According to r²SCAN+U, orthorhombic BaMoO₄ (space group Pnma, No. 62) has a unit cell volume of 410.6 Å³ and a number of formula units Z of 4.
According to r²SCAN+D3(BJ), trigonal W₂MoS₅Te (space group P3m1, No. 156) has a cell volume of 171.4 Å³ and a number of formula units Z of 1.
At the r²SCAN+D3(BJ) level, triclinic BeAg₂SnTeSe₃ (space group P1, No. 1) shows a unit cell volume of 203.2 Å³ and a number of formula units Z of 1.
According to r2SCAN meta-GGA, tetragonal PbHfO₃ (space group P4mm, No. 99) has a volume of the conventional unit cell of 71.45 Å³ and a number of formula units Z of 1.
According to r²SCAN+rVV10, rhombohedral KNaSc₂Te₄ (space group R3̄m, No. 166) has a cell volume (hexagonal axes, 24 atoms) of 724.1 Å³.
At the OFR2 level, tetragonal SrPbIn₂Al₂Te₈ (space group P422, No. 89) shows a cell volume (14 atoms) of 471.6 Å³.
According to r2SCAN meta-GGA, orthorhombic Y₂WCo₂ (space group Immm, No. 71) has a volume of the conventional unit cell (10 atoms) of 186.3 Å³.
According to PET-MAD-S 1.6 (machine-learned potential), pyrite PtN₂ has a conventional cell volume (Z = 4) of 112.4 Å³ and a volume per atom of 9.364 Å³.
According to r2SCAN meta-GGA, cubic MgNiCuZn (space group F4̄3m, No. 216) has a volume of the conventional unit cell (16 atoms) of 207.4 Å³ and a volume per atom of 12.96 Å³.
According to GGA-PBE, tetragonal NaBaZrBiO₆ (space group P4₂/mmc, No. 131) has a unit cell volume of 298.4 Å³ and a number of atoms in the cell of 20.
At the r²SCANh level, tetragonal SrBe(CN₂)₂ (space group I4/mcm, No. 140) shows a unit-cell volume of 393.0 Å³ and a number of formula units Z of 4.
At the r2SCAN meta-GGA level, CdAl (space group P63/mmc) shows a volume of the unit cell of 230.6 Å³, a number of atoms in the cell of 12 and a volume per atom of 19.22 Å³.
According to r2SCAN meta-GGA, rhombohedral Ti₂TaN₂ (space group R3̄m, No. 166) has a conventional cell volume (hexagonal axes, 15 atoms) of 174.9 Å³ and a volume per atom of 11.66 Å³.
According to SevenNet-l3i5 (machine-learned potential), Ba2HfZrS6 (space group P4mm) has a unit cell volume of 255.5 Å³ and a number of formula units Z of 1.
According to HSE06 hybrid DFT, cementite-type Cr₃C has a unit-cell volume of 149.1 Å³ and a number of formula units Z of 4.
According to DFT-LDA, Ca2LaSc (space group P4mm) has a cell volume V of 129.3 Å³ and a number of formula units Z of 1.
At the GGA-PBE level, Zr2N2S (space group P-3m1) shows a cell volume V (Z = 1) of 73.76 Å³.
According to r2SCAN meta-GGA, orthorhombic Ti₃CuGa₂ (space group Cmmm, No. 65) has a cell volume V of 182.5 Å³ and a number of atoms in the cell of 12.
According to HISS, SrMgPd2Zn2 (space group P-3m1) has a unit-cell volume of 124.2 Å³ and a number of formula units Z of 1.
According to SevenNet-l3i5 (machine-learned potential), orthorhombic Fe₄SbAs (space group Imma, No. 74) (remark: doubtful: it relaxed to a cell whose proportions differ from the given one's by over 8%) has a conventional cell volume of 350.2 Å³ and a number of formula units Z of 4.
According to GGA-PBEsol, tetragonal NaLuO₂ (space group I4₁/amd, No. 141) has a unit-cell volume (16 atoms) of 203.0 Å³.
At the r²SCAN+D3(BJ)-ATM level, trigonal KRhSe₂ (space group P3̄m1, No. 164) shows a unit cell volume (Z = 1) of 91.03 Å³ and a volume per atom of 22.76 Å³.
At the PET-OMat-S (machine-learned potential) level, FeNi3 (space group Pmmm) shows a volume of the conventional unit cell of 43.97 Å³ and a number of atoms in the cell of 4.
According to SevenNet-0 (machine-learned potential), In2Os2O7 (space group Fd-3m) has a unit-cell volume of 1049 Å³ and a number of formula units Z of 8.